formula & symmetry & system & experiment & functional & remark & result \\
\hline
cubic LaAlO3 & Pm-3m & -3% uniaxial strain along [110] & - & WC & doubtful & hole effective mass m$_h$* harmonically averaged over directions 0.922 m₀ \\
Li8SeS3 & Pm-3m & - & - & PBEsol & - & static k value 7.5 \\
hawleyite (cadmium sulphide) & - & +3.6% uniaxial strain along [111], other dimensions held & unstrained CdS (cubic, F-43m): band gap 2.5 eV (direct) & PBEsol & - & calculated min. direct gap 0.873 eV \\
cubic perovskite KPaO$_3$ & - & - & - & r2SCAN & - & formation energy from the elements -3.37 eV atom⁻¹ \\
LaThAs$_2$S$_2$ & No. 99 & - & - & PBE & - & atomic volume 23.1 Å^3/atom \\
Ti$_3$Ni$_3$BeSi$_2$ & No. 189 & - & - & the learned potential PET-OMATPES, at its own relaxed structure and not DFT's & - & volume V after geometry optimisation with a machine-learned force field 12.50 Å^3/atom; formation energy from a machine learning potential at its own optimized geometries -0.671 eV atom⁻¹; ML-potential decomposition energy (negative if stable, all structures relaxed with the same potential) 40 meV/atom \\
BaSrI4 & P-6 & - & - & r2SCAN+rVV10 & - & ρ$_{calc}$ 5.17 g/cm³; signed distance to the hull of all other phases (positive above) 8 meV/atom; cohesive energy (E$_{coh}$) 3.68 eV atom⁻¹ \\
HfSiS & No. 129 & - & - & r2SCAN & - & ⟨σ$_{abs}$⟩/V over the 700–1350 nm band for a small sphere in H₂O 6.3 μm² per μm³; ⟨σ$_{abs}$⟩/V over the 400–700 nm band for a small sphere in H₂O 12.0 μm² per μm³ \\
L10 NiCu & - & - & - & PBEsol & - & compression modulus 197 GPa \\
CuGaAl & R-3m & - & - & r2SCAN & - & atomic volume 15.7 Å^3/atom \\
Co$_5$Ge$_2$Si$_3$ & No. 123 & +1% biaxial strain in the (001) plane, other dimensions held & - & PBE & - & average nearest-neighbor distance 2.438 Å; shortest Ge–neighbor distance in the first coordination shell 2.542 Å; maximum first-shell Ge–neighbour separation r$_{max}$ 3.155 Å \\
Li$_2$BaSnS$_4$ & No. 121 & - & density 3.52 g/cm³ (tetragonal, calculated from X-ray cell) & PBE & - & ρ$_{calc}$ 3.40 g/cm³; signed distance to the hull of all other phases (positive above) -35 meV/atom; cohesive energy (E$_{coh}$) 3.83 eV atom⁻¹ \\
PtO$_2$ (platinum(IV) oxide) & No. 186 & atomically thin sheet, 1 layer & - & PBE+D3(BJ) & - & cleavage energy 0.45 J/m² \\
La$_5$AcIn$_2$ & No. 123 & - & - & PBEsol with the coupling to phonons & - & electronic heat capacity coefficient γ$_{el}$ 76.23 mJ/(mol K²) \\
CsRhAuAs & No. 129 & - & - & r2SCAN & - & magnetization M 0.00 μB per atom \\
Li$_8$Sb$_2$S$_7$ & No. 3 & - & - & HSE06 & - & calculated direct gap E$_g$^dir 2.86 eV \\